DFT results

Formula	Symmetry	Case	Method	Remark	Result
PbTiO3/KTaO3 on PbTiO3(001)	-	-	a dielectric-dependent hybrid + SOC	-	valence band offset Ev(PbTiO₃) − Ev(KTaO₃) 1.245 eV; calculated band gap Eg of PbTiO₃ 2.467 eV; calculated band gap Eg of KTaO₃ 3.826 eV
Ba₃Th₂HfAs₆ (barium thorium hafnium arsenide)	C2/m	-	r2SCAN+rVV10	-	mean atomic volume 29.9 Å^3/atom
Ir₂CoGa intermetallic	P4/mmm	-	r2SCAN meta-GGA	-	magnetisation μ0M 0.66 T; electron spin polarisation at εF -61 %
Pb₂Ti₄O₉F₂	C2/m	(010)-oriented surface, top layer Pb₂Ti₄O₉F₂, then Pb₂Ti₄O₉F₂, from the bulk band edges	r2SCAN meta-GGA	-	surface ionisation energy 6.24 eV
Ta₂MoO₆ (tantalum molybdenum oxide)	P4₂/mnm	-	HSE06, on the structure from r2SCAN	-	high-frequency dielectric constant 7.93
AgSn2Sb	R-3m	-	DFT-LDA	-	E_f 0.04 eV/atom
CeNiF₆ (cerium nickel fluoride)	Fm3̄m	-	r2SCAN+U	-	net spin moment 0.25 μB per atom
β-NaAlO₂	-	T = 600 K	r2SCAN meta-GGA	-	heat-carrier mean free path (median) 24 nm; median speed of heat-carrying phonons 4.0 km s⁻¹; median lifetime of the phonons responsible for heat conduction 4.6 ps
LiNb₃O₈ (lithium niobium oxide)	P2₁/c	-	r2SCAN meta-GGA	-	O rms displacement from equilibrium along a, ⟨u_a²⟩^(1/2), at 298 K 0.082 Å; O rms displacement from equilibrium along b, ⟨u_b²⟩^(1/2), at 298 K 0.080 Å; square root of the c-axis mean-square displacement (MSD) of O at 298 K 0.082 Å
BiMgO₃ (bismuth magnesium oxide)	Pnma	positive charge carriers (holes)	r2SCAN + SOC	The undoped crystal's own electrons and holes change the coefficient by 10 μV/K or more up to 10²¹ per cm³ at 300 K, up to 10²¹ at 600 K and up to 10²¹ at 900 K, and the second set's often at heavier doping and lower temperature too. Those values hang on the overlap, and on giving electrons and holes the same relaxation time. r2SCAN can close a real gap. HSE06 gives these bands no gap	maximum PF/τ at 300 K 6.1 ×10¹⁰ W/(m K² s); maximum PF/τ at 600 K 1.9 ×10¹⁰ W/(m K² s); maximum PF/τ at 900 K 0.45 ×10¹⁰ W/(m K² s)
Hf₂BBi	P6₃/mmc	-	r2SCAN meta-GGA	-	elongation of the equilibrium crystal shape 1; flatness of the equilibrium crystal shape 1.23; dominant facet family's share of the equilibrium crystal shape (ECS) area 34 %; average surface energy γ_avg of the Wulff particle 1.405 J m⁻²; E_f of a 5 nm nanoparticle -0.345 eV/atom; equilibrium crystal shape (ECS) sphericity Ψ 0.92
LiAgGaBr₅ (lithium silver gallium bromide)	C2/c	-	r2SCAN+rVV10	-	effective mass of electrons in the layer plane 0.40 m₀; density-of-states mass of conduction electrons 0.39 m₀; effective density of states in the conduction band at 300 K 6.1e+18 cm⁻³; E_CB2 − E_CB1 0.41 eV; effective mass of holes 3.1 m₀; intralayer hole effective mass 4.6 m₀
cubic Laves phase YCo₂	-	(100)-oriented surface, top layer a half-occupied layer of Co, then Y	r2SCAN meta-GGA	-	mean tensile surface stress (τ11 + τ22)/2 3.2 N/m
Ag₂CrO₂ (silver chromium oxide)	P3̄m1	-	HSE06 hybrid DFT	-	calculated energy band gap 0.00 eV
RhPd3Si2	Pmc21	-	r2SCAN meta-GGA	-	imaginary part of the interband dielectric function at 3 eV 15; imaginary part of the interband dielectric function at 5 eV 7.8
MnBe₃Se₄ (manganese beryllium selenide)	P4̄3m	-	r2SCAN meta-GGA	not the ground state	net spin moment 0.62 μB per atom
Tl₂Rh₂SnO₆ (thallium rhodium tin oxide)	C2/m	-	r2SCAN meta-GGA	-	energy above the convex hull 18 meV/atom; crystal binding energy relative to isolated atoms 4.31 eV/atom; ρ 8.39 g/cc; SOC-corrected formation energy -1.068 eV/atom
LaGaSe₂ (lanthanum gallium selenide)	Pmc2₁	-	r2SCAN+rVV10	-	energy separation between the two highest valence bands 1.83 eV
Ba₂MgPt₄Ga₃ intermetallic	P4̄m2	-	r2SCAN meta-GGA	-	11 component of the elastic stiffness tensor in Voigt notation 122 GPa; 12 component of the elastic stiffness tensor in Voigt notation 51.6 GPa; 13 component of the elastic stiffness tensor in Voigt notation 78.6 GPa; 33 component of the elastic stiffness tensor in Voigt notation 112 GPa; 44 component of the elastic stiffness tensor in Voigt notation 32.4 GPa; 66 component of the elastic stiffness tensor in Voigt notation 3.4 GPa
SmInS₃ (samarium indium sulfide)	Pmc2₁	-	r2SCAN+rVV10	-	incompressibility 77 GPa
SrSn(PO₄)₂	C2/c	Sn-on-Sr antisite defect	r2SCAN with HSE06 band edges	further charges may be stable	ε(+/2+) − Ev 1.45 eV; Ec − ε(+/2+) 4.38 eV; ε(0/+) − Ev 1.50 eV; Ec − ε(0/+) 4.32 eV
Mg₂Cu₃P (magnesium copper phosphide)	R3̄m	fixed Mg₂Cu₃As cell	HISS	-	calculated energy band gap 0.00 eV
BaYIO6	P312	-	r2SCAN meta-GGA	-	energy above the convex hull 28 meV/atom; crystal binding energy relative to isolated atoms 4.79 eV/atom; ρ 4.91 g/cc; SOC-corrected formation energy -2.060 eV/atom
stannite Cu₂CoSnS₄	-	-	r2SCAN meta-GGA	-	square root of the c-axis mean-square displacement (MSD) of S at 298 K 0.091 Å; S RMS displacement ⊥ c at 298 K 0.095 Å
TiFeIrZn intermetallic	F4̄3m	-	PBEsol+SOC	-	net spin moment 0.22 μB per atom
Pd₃Zn₂Al intermetallic	Cmmm	-	r2SCAN meta-GGA	-	imaginary part of the interband dielectric function at 0.5 eV 53; imaginary part of the interband dielectric function at 0.75 eV 16; imaginary part of the interband dielectric function at 1 eV 7.4; imaginary part of the interband dielectric function at 1.25 eV 4.5; imaginary part of the interband dielectric function at 1.5 eV 3.2; imaginary part of the interband dielectric function at 2 eV 4.0
Ra₂SO	Imm2	-	DFT (PBEsol)	-	transverse elastic wave velocity in the polycrystal 1.357 km s⁻¹; Debye temperature from elastic constants 148.3 K; hole effective mass mh* harmonically averaged over directions 0.953 m₀
Ba4Ir2O9	P-3m1	Cl substituting for O (5-fold site), 1 in 18	MACE-MPA-0 (machine-learned potential)	-	substitution energy E_sub 0.46 eV
BaSn₃ intermetallic	P6₃/mmc	-	r2SCAN meta-GGA	-	phonon cutoff energy 18 meV
Ba₂CuP₂ (barium copper phosphide)	C2/m	-	r2SCAN+rVV10	-	reflectance at 450 nm 39 %; reflectance at 550 nm 35 %; reflectance at 633 nm 36 %; reflectance at 650 nm 36 %
ordered Cs₃OBr₀.₅Cl₀.₅	R3	-	r2SCAN+rVV10	-	mean atomic volume 35.9 Å^3/atom
rutile NbO2	P42/mnm	-	r2SCAN, from the optical spectrum	-	intraband plasma frequency 4.59 eV